| Crystal | Symmetry | System | Theory | E_f [eV/atom] |
|---|---|---|---|---|
| trigonal SrCa3Ga2Si6 | No. 156 | - | r²SCAN | -0.45 |
| orthorhombic ScAlTe3 | No. 25 | superlattice with a 2 + 2 repeat | HSE | -0.83 |
| tetragonal V7Fe | No. 139 | - | MACE-MPA-0 (machine-learned potential) | -0.09 |
| Zr2MoPd | P4/mmm | - | r²SCAN | -0.41 |